DFT results

Task: estimate the HSE06 result for the complex formed by As substituting for N and interstitial Li in gallium mononitride.
Answer: binding energy (positive if they attract) (As_N(+1) + Li_i(+1) → As_N–Li_i(+2)) -0.10 eV and binding energy (positive if they attract) (As_N(0) + Li_i(+1) → As_N–Li_i(+1)) 0.29 eV

Task: estimate the HSE06 result for the complex formed by Li substituting for Zn and Na substituting for Zn in zinc monoxide (remark: Li_Zn probably holds its hole too weakly here; a level of Na_Zn may be missing).
Answer: binding energy (positive if they attract) (Li_Zn(-1) + Na_Zn(-1) → Li_Zn–Na_Zn(-2)) -0.53 eV

Task: estimate the HSE06 result for the complex formed by a Si antisite on the Hf site and a vacant Hf site in hafnium(IV) silicate (I4$_1$/amd, #141) (remark: the host may rearrange around Si_Hf–v_Hf(+1); the host may rearrange around v_Hf(+1)).
Answer: binding energy (positive if they attract) (Si_Hf(0) + v_Hf(+1) → Si_Hf–v_Hf(+1)) 1.93 eV

Task: estimate the HSE06 result for the complex formed by N substituting for O and a vacant Ga site in β-gallium sesquioxide (C2/m, #12) (remark: N_O–v_Ga can rearrange into a lower defect; v_Ga can rearrange into a lower defect).
Answer: binding energy (positive if they attract) (between neutral defects) 2.91 eV

Q: What does r2SCAN give for Ga on Si's site next to In on Si's site in diamond cubic Si (Fd-3m)?
A: The binding energy (positive if they attract) (Ga_Si(-1) + In_Si(-1) → Ga_Si–In_Si(-2)) is -0.60 eV.

Task: estimate the PBE0 result for the complex formed by Zr substituting for Hf and interstitial Li in m-hafnium(IV) oxide.
Answer: binding energy (positive if they attract) (Zr_Hf(0) + Li_i(+1) → Zr_Hf–Li_i(+1)) 0.01 eV

Q: What does HSE06 give for Mg on Si's site next to interstitial F in α-quartz SiO2 (P3221) (remark: Mg_Si–F_i(-1) can rearrange into a lower defect; Mg_Si–F_i can rearrange into a lower defect; the host may rearrange around Mg_Si(0); F_i can rearrange into a lower defect)?
A: The binding energy (positive if they attract) (Mg_Si(0) + F_i(-1) → Mg_Si–F_i(-1)) is 1.58 eV.

Q: What does r2SCAN give for the complex formed by Be substituting for Al and Y substituting for Al in aluminium nitride?
A: The binding energy (positive if they attract) (Be_Al(0) + Y_Al(0) → Be_Al–Y_Al(0)) is 0.33 eV and the binding energy (positive if they attract) (Be_Al(-1) + Y_Al(0) → Be_Al–Y_Al(-1)) is 0.17 eV.

Task: estimate the HSE06 result for the complex formed by C substituting for Al and Ca substituting for Al in alpha-aluminum(III) oxide (R$\bar{3}$c, #167).
Answer: binding energy (positive if they attract) (C_Al(+2) + Ca_Al(+1) → C_Al–Ca_Al(+3)) 0.71 eV, binding energy (positive if they attract) (C_Al(+1) + Ca_Al(0) → C_Al–Ca_Al(+1)) 1.17 eV, binding energy (positive if they attract) (C_Al(+1) + Ca_Al(-1) → C_Al–Ca_Al(0)) 1.12 eV, binding energy (positive if they attract) (C_Al(0) + Ca_Al(-1) → C_Al–Ca_Al(-1)) 0.62 eV and binding energy (positive if they attract) (C_Al(-1) + Ca_Al(-1) → C_Al–Ca_Al(-2)) 0.25 eV

Q: What does r2SCAN give for Sr on La's site next to a vacancy of La in hexagonal La2O3 (P-3m1)?
A: The binding energy (positive if they attract) (Sr_La(-1) + v_La(-3) → Sr_La–v_La(-4)) is -0.28 eV.

Q: What does HSE06 give for Hf on Zr's site next to Si on Zr's site in monoclinic ZrO2 (P21/c) (remark: some electrons of Hf_Zr–Si_Zr(-2) may be the host's own; some electrons of Si_Zr(-2) may be the host's own)?
A: The binding energy (positive if they attract) (Fermi level at the conduction band's bottom) is 0.02 eV.

Task: estimate the HSE06 result for the complex formed by Al substituting for Si and Al substituting for Si in zirconium(IV) silicate (I4$_1$/amd, #141) (remark: Al_Si–Al_Si(+2) can rearrange into a lower defect; the host may rearrange around Al_Si–Al_Si(+2)).
Answer: binding energy (positive if they attract) (Fermi level at the valence band's top) 0.93 eV